CuK$_{4}$CsO$_{2}$Se in #123, Cd dopant on a Cu site, substituted fraction x = 1/4 by optPBE-vdW (remark: doubtful: the moment doesn't fit the electron count, so bands are partly filled on this k-mesh) → total magnetic moment per cell 0.752 μB, largest local magnetic moment (spin contribution) 0.069 μB
ilmenite-type NbLiO$_{3}$, Zn dopant on a Nb site, with 12.5% zinc by PBEsol → total magnetic moment per cell 3 μB, largest local magnetic moment (spin contribution) 0.508 μB